Calculated properties

Calculations on tetragonal RbLi2F3 (I4/mmm, tetragonal) with r2SCAN+D3(BJ) yield a cell volume of 142.4 Å³ and a number of atoms in the cell of 12.

With r2SCAN+rVV10, we obtain for trigonal CaSb4Te7 (P-3m1, trigonal) a cell volume of 394.3 Å³ and a number of formula units Z of 1.

With PET-OMat-S (machine-learned potential), we obtain for trigonal Ga3Al3As2PSb3 (P31m, trigonal) a cell volume (12 atoms) of 313.9 Å³.

With DFT-r2SCAN, we obtain for tetragonal SrCaMgAl7 (P-4m2, tetragonal) a cell volume of 443.4 Å³ and a number of atoms in the cell of 20.

Calculations on In3P2As (I-4m2) with DFT-r2SCAN yield a cell volume (Z = 2) of 319.5 Å³ and a volume per atom of 26.62 Å³.

With DFT-PBEsol, we obtain for cubic NiCu2Pt (F-43m, cubic) a cell volume (16 atoms) of 194.9 Å³.

With DFT (LDA), we obtain for Sc4AgZn (P4/mmm) a cell volume (Z = 1) of 117.5 Å³.

With DFT-r2SCAN, we obtain for monoclinic In6Se3S5 (Cm, monoclinic) a cell volume of 709.7 Å³ and a number of formula units Z of 2.

Calculations on hcp Ru (P63/mmc) with r2SCAN+rVV10 yield a cell volume of 26.77 Å³ and a number of atoms in the cell of 2.

Calculations on monoclinic Li2ZnF4 (C2/m, monoclinic) with DFT-r2SCAN yield a cell volume of 158.9 Å³ and a number of atoms in the cell of 14.

Calculations on zincblende SnC (F-43m, cubic) with DFT-PBEsol yield a cell volume (Z = 4) of 127.6 Å³.

Calculations on tetragonal ScAg2Sn (P4/mmm, tetragonal) with DFT-r2SCAN yield a cell volume (Z = 1) of 79.52 Å³.

Calculations on CsKCd2P2 (C2/m) with DFT-PBEsol yield a cell volume of 351.7 Å³, a number of atoms in the cell of 12 and a volume per atom of 29.31 Å³.

With DFT-PBE, we obtain for Tm2Pr3Ni2Cd4 (Pbam) a cell volume (22 atoms) of 535.9 Å³ and a volume per atom of 24.36 Å³.

Calculations on Cu3TaS4 (I-42m) with DFT-r2SCAN yield a cell volume of 299.0 Å³ and a number of formula units Z of 2.

Calculations on YZnPS (R-3m) with rev-vdW-DF2 yield a cell volume (hexagonal axes, 24 atoms) of 520.8 Å³.

Calculations on tetragonal Ga2WN4 (P4122, tetragonal) with DFT-r2SCAN yield a cell volume of 304.9 Å³ and a number of formula units Z of 4.

Calculations on monoclinic Co2Fe3VO8 (C2/m, monoclinic) with r2SCAN+U yield a cell volume of 296.5 Å³ and a number of formula units Z of 2.

Calculations on Rb3MgTiBr9 (P6322) with DFT-r2SCAN yield a cell volume of 908.9 Å³ and a number of atoms in the cell of 28.

Calculations on tetragonal Ti4FePd3 (P4/mmm, tetragonal) with EAM (force field) yield a cell volume of 128.2 Å³ and a number of atoms in the cell of 8.

Calculations on orthorhombic Ca3La3Au4 (Amm2, orthorhombic) with DFT-r2SCAN yield a cell volume (20 atoms) of 572.4 Å³.

With DFT-r2SCAN, we obtain for orthorhombic LaTa4Ge2 (Cmmm, orthorhombic) a cell volume (Z = 2) of 278.9 Å³.

With CAM-B3LYP, we obtain for trigonal Cd3HgMn2Te6 (P3m1, trigonal) (remark: not the ground state) a cell volume (12 atoms) of 415.8 Å³.

Calculations on CsCl-type IrAl with vdW-DF3-opt2 yield a cell volume of 27.04 Å³ and a number of atoms in the cell of 2.